Computed values

r2SCAN predicts that tetragonal RbNbMoO6 (P4_1) has a volume of 15.9 Å3/atom.

PBEsol gives wurtzite zinc sulfide (biaxial ε∥ = +1.6%, (0001) plane) an E(ε) − E(0) of 4.147 meV/atom and a mean biaxial stress (tension positive) of 2.413 GPa.

Measurements on NaCl (Fm-3m) find a density of 2.16 g/cm³ (300 K) and a cohesive energy of 153 kcal/mol (six-coordinate structure). r2SCAN gives monoclinic sodium chloride (C2/m) a calculated density of 1.54 g/cc, an energy above the convex hull of competing phases of 73 meV/atom and a crystal binding energy relative to isolated atoms of 3.21 eV/atom.

rev-vdW-DF2 gives tetragonal LiSr3Bi4I2 (I4/mmm) a volume of 33.0 Å3/atom.